| compound | symmetry | system | theory | result | experiment |
|---|---|---|---|---|---|
| tetragonal TiFe2Mg4O8 | I4/mmm, no. 139 | - | HSE06 | calculated direct band gap 2.46 eV; ρ_calc 4.17 g/cm3 | - |
| orthorhombic MgH2P2O5 | Ama2, no. 40 | - | PBE | magnetic moment per atom 0.0 Bohr magnetons per atom | - |
| B3 beryllium telluride | - | under biaxial strain of +2.25% in the (001) plane | PBE | calculated minimum vertical band gap 3.438 eV | unstrained BeTe (zinc blende, F-43m): smallest direct gap 4.1 eV (300 K, optical reflection) |
| GaB2N2P | I-4m2 | +1.2% biaxial strain in the (001) plane | PBEsol | cell volume per atom 10 Å³ per atom | - |